CuAlCl<sub>5</sub> (C2/c); r2SCAN+rVV10; nearest-neighbour bond length d(Al–Cl) 2.11 Å; nearest-neighbour bond length d(Cu–Cl) 2.30 Å
ScIr<sub>6</sub>Si<sub>4</sub> (P-6m2); r²SCAN; magnetic moment 0.0 μB per atom